DFT results

r²SCAN+D3(BJ) gives HfSe2 [R-3m] a conventional cell volume (hexagonal axes) of 232.5 Å³, a number of formula units Z of 3 and a volume per atom of 25.83 Å³. r²SCAN predicts that CaY2O4 [Fd-3m] has a cell volume V of 884.8 Å³ and a number of atoms in the cell of 56. GGA-PBEsol gives vacancy-ordered double perovskite Cs2SnBr6 [Fm-3m] a cell volume V (Z = 4) of 1262 Å³. r²SCAN predicts that Ti3Fe5 [P4/mmm] has a unit cell volume of 105.3 Å³ and a number of formula units Z of 1.